Calculated properties

monoclinic Cu₃SnSe₃S [Cm, no. 8] | DFT-r2SCAN (remark: metallic, and in good metals electrons carry most of the heat) | ratio of bulk to shear moduli (K/G) 2.85 | P-wave velocity V_P 4.32 km/s | S-wave velocity V_S 2.11 km/s | v_m 2.37 km/s | Debye characteristic temperature 254 K | minimum lattice thermal conductivity κ_min 0.61 W/(m·K)
tetragonal LaCu₂GaAl [I4̄m2, no. 119] | DFT-r2SCAN (remark: metallic, and in good metals electrons carry most of the heat) | ratio of bulk to shear moduli (K/G) 2.26 | P-wave velocity V_P 4.70 km/s | S-wave velocity V_S 2.48 km/s | v_m 2.78 km/s | Debye characteristic temperature 313 K | minimum lattice thermal conductivity κ_min 0.77 W/(m·K)
tetragonal Y₅Pt₂In [I4/mcm, no. 140] | DFT-r2SCAN (remark: metallic, and in good metals electrons carry most of the heat) | ratio of bulk to shear moduli (K/G) 3.35 | P-wave velocity V_P 3.49 km/s | S-wave velocity V_S 1.61 km/s | v_m 1.82 km/s | Debye characteristic temperature 182 K | minimum lattice thermal conductivity κ_min 0.43 W/(m·K)
monoclinic YRuGa₂ [P2₁/m, no. 11] | DFT-r2SCAN (remark: metallic, and in good metals electrons carry most of the heat) | ratio of bulk to shear moduli (K/G) 2.19 | P-wave velocity V_P 4.77 km/s | S-wave velocity V_S 2.54 km/s | v_m 2.84 km/s | Debye characteristic temperature 323 K | minimum lattice thermal conductivity κ_min 0.80 W/(m·K)
monoclinic Sr₂Y₃Te₆ [C2/m, no. 12] | r2SCAN+rVV10 (remark: metallic, and in good metals electrons carry most of the heat) | ratio of bulk to shear moduli (K/G) 1.60 | P-wave velocity V_P 3.71 km/s | S-wave velocity V_S 2.17 km/s | v_m 2.40 km/s | Debye characteristic temperature 219 K | minimum lattice thermal conductivity κ_min 0.42 W/(m·K)
orthorhombic V₃Co₅ [Cmmm, no. 65] | DFT-r2SCAN (remark: metallic, and in good metals electrons carry most of the heat) | ratio of bulk to shear moduli (K/G) 2.31 | P-wave velocity V_P 6.41 km/s | S-wave velocity V_S 3.36 km/s | v_m 3.76 km/s | Debye characteristic temperature 496 K | minimum lattice thermal conductivity κ_min 1.4 W/(m·K)
rhombohedral SrAl₂O(BO₃)₂ [R3̄c, no. 167] | DFT-r2SCAN | ratio of bulk to shear moduli (K/G) 3.05 | P-wave velocity V_P 7.38 km/s | S-wave velocity V_S 3.52 km/s | v_m 3.96 km/s | Debye characteristic temperature 490 K | minimum lattice thermal conductivity κ_min 1.4 W/(m·K)
Zr6SiAs2 [P-62m] | DFT-r2SCAN (remark: metallic, and in good metals electrons carry most of the heat) | ratio of bulk to shear moduli (K/G) 1.77 | P-wave velocity V_P 5.89 km/s | S-wave velocity V_S 3.35 km/s | v_m 3.72 km/s | Debye characteristic temperature 409 K | minimum lattice thermal conductivity κ_min 0.96 W/(m·K)
monoclinic Zr₂AgGa₃ [Cm, no. 8] | DFT-r2SCAN (remark: metallic, and in good metals electrons carry most of the heat) | ratio of bulk to shear moduli (K/G) 2.05 | P-wave velocity V_P 5.08 km/s | S-wave velocity V_S 2.76 km/s | v_m 3.08 km/s | Debye characteristic temperature 351 K | minimum lattice thermal conductivity κ_min 0.86 W/(m·K)
YNbB4 [P6/mmm] | DFT-r2SCAN (remark: metallic, and in good metals electrons carry most of the heat) | ratio of bulk to shear moduli (K/G) 1.02 | P-wave velocity V_P 9.32 km/s | S-wave velocity V_S 6.08 km/s | v_m 6.67 km/s | Debye characteristic temperature 909 K | minimum lattice thermal conductivity κ_min 2.5 W/(m·K)
monoclinic Ni₂FeTe₃ [P2₁/m, no. 11] | r2SCAN+rVV10 (remark: metallic, and in good metals electrons carry most of the heat) | ratio of bulk to shear moduli (K/G) 1.98 | P-wave velocity V_P 2.97 km/s | S-wave velocity V_S 1.63 km/s | v_m 1.82 km/s | Debye characteristic temperature 196 K | minimum lattice thermal conductivity κ_min 0.45 W/(m·K)
orthorhombic Ba₆Mg₅Zn [Cmmm, no. 65] | DFT-r2SCAN (remark: metallic, and in good metals electrons carry most of the heat) | ratio of bulk to shear moduli (K/G) 1.69 | P-wave velocity V_P 2.98 km/s | S-wave velocity V_S 1.72 km/s | v_m 1.91 km/s | Debye characteristic temperature 165 K | minimum lattice thermal conductivity κ_min 0.30 W/(m·K)
orthorhombic TmAlB₄ [Pbam, no. 55] | DFT-r2SCAN (remark: metallic, and in good metals electrons carry most of the heat) | ratio of bulk to shear moduli (K/G) 1.16 | P-wave velocity V_P 7.78 km/s | S-wave velocity V_S 4.92 km/s | v_m 5.42 km/s | Debye characteristic temperature 751 K | minimum lattice thermal conductivity κ_min 2.1 W/(m·K)
trigonal Ba₂AlV₂F₁₁ [P3₂, no. 145] | r2SCAN+U | ratio of bulk to shear moduli (K/G) 2.49 | P-wave velocity V_P 4.41 km/s | S-wave velocity V_S 2.25 km/s | v_m 2.53 km/s | Debye characteristic temperature 313 K | minimum lattice thermal conductivity κ_min 0.86 W/(m·K)
hexagonal WRuB₄ [P6̄m2, no. 187] | DFT-r2SCAN (remark: metallic, and in good metals electrons carry most of the heat) | ratio of bulk to shear moduli (K/G) 1.41 | P-wave velocity V_P 7.87 km/s | S-wave velocity V_S 4.75 km/s | v_m 5.25 km/s | Debye characteristic temperature 747 K | minimum lattice thermal conductivity κ_min 2.2 W/(m·K)
cubic GdNi₂ [Fd3̄m, no. 227] | DFT-r2SCAN (remark: metallic, and in good metals electrons carry most of the heat) | ratio of bulk to shear moduli (K/G) 2.57 | P-wave velocity V_P 4.36 km/s | S-wave velocity V_S 2.21 km/s | v_m 2.47 km/s | Debye characteristic temperature 297 K | minimum lattice thermal conductivity κ_min 0.79 W/(m·K) [experiment: Debye temperature 245 K (MgCu2 type, polycrystal, calorimetric, Debye plus linear term fitted above Curie point, heat capacity fit)]
triclinic C₁₀H₅F₃N₄S [P1̄, no. 2] | r2SCAN+rVV10 | ratio of bulk to shear moduli (K/G) 2.06 | P-wave velocity V_P 3.63 km/s | S-wave velocity V_S 1.97 km/s | v_m 2.19 km/s | Debye characteristic temperature 297 K | minimum lattice thermal conductivity κ_min 0.87 W/(m·K)
tetragonal MnRh₅Al₄ [P4/mmm, no. 123] | DFT-r2SCAN (remark: metallic, and in good metals electrons carry most of the heat) | ratio of bulk to shear moduli (K/G) 1.79 | P-wave velocity V_P 6.53 km/s | S-wave velocity V_S 3.69 km/s | v_m 4.11 km/s | Debye characteristic temperature 515 K | minimum lattice thermal conductivity κ_min 1.4 W/(m·K)
tetragonal Co₅Al₄Si [P4/mmm, no. 123] | DFT-r2SCAN (remark: metallic, and in good metals electrons carry most of the heat) | ratio of bulk to shear moduli (K/G) 1.69 | P-wave velocity V_P 7.48 km/s | S-wave velocity V_S 4.30 km/s | v_m 4.78 km/s | Debye characteristic temperature 637 K | minimum lattice thermal conductivity κ_min 1.8 W/(m·K)
rhombohedral Bi₂NiGaO₆ [R3, no. 146] | r2SCAN+U | ratio of bulk to shear moduli (K/G) 2.15 | P-wave velocity V_P 4.86 km/s | S-wave velocity V_S 2.61 km/s | v_m 2.91 km/s | Debye characteristic temperature 376 K | minimum lattice thermal conductivity κ_min 1.1 W/(m·K)
IrPd2Sn4 [R-3m] | DFT-r2SCAN (remark: metallic, and in good metals electrons carry most of the heat) | ratio of bulk to shear moduli (K/G) 2.89 | P-wave velocity V_P 4.07 km/s | S-wave velocity V_S 1.98 km/s | v_m 2.22 km/s | Debye characteristic temperature 240 K | minimum lattice thermal conductivity κ_min 0.59 W/(m·K)
monoclinic CoSnS [P2₁/c, no. 14] | DFT-r2SCAN | ratio of bulk to shear moduli (K/G) 1.42 | P-wave velocity V_P 5.73 km/s | S-wave velocity V_S 3.46 km/s | v_m 3.82 km/s | Debye characteristic temperature 447 K | minimum lattice thermal conductivity κ_min 1.1 W/(m·K)
orthorhombic NbCoAu [Cmcm, no. 63] | DFT-r2SCAN (remark: metallic, and in good metals electrons carry most of the heat) | ratio of bulk to shear moduli (K/G) 2.86 | P-wave velocity V_P 4.56 km/s | S-wave velocity V_S 2.23 km/s | v_m 2.50 km/s | Debye characteristic temperature 300 K | minimum lattice thermal conductivity κ_min 0.81 W/(m·K)
triclinic C₁₈H₁₆N₁₄O₂Zn [P1̄, no. 2] | r2SCAN+rVV10 | ratio of bulk to shear moduli (K/G) 3.05 | P-wave velocity V_P 4.83 km/s | S-wave velocity V_S 2.31 km/s | v_m 2.59 km/s | Debye characteristic temperature 369 K | minimum lattice thermal conductivity κ_min 1.2 W/(m·K)